Q: What does DFT-r2SCAN give for AgRbSeO₄ (P6₃, #173)?
A: The O 2p orbital occupancy per atom is 4.9 and the occupied O 2p band centre relative to the VBM is -2.91 eV.

Task: estimate the r²SCAN with spin–orbit coupling result for intermetallic VRh₄Ga₃ (P4/mmm, #123).
Answer: magnetic anisotropy constant K 0.38 MJ/m³ and MAE 0.26 meV per magnetic atom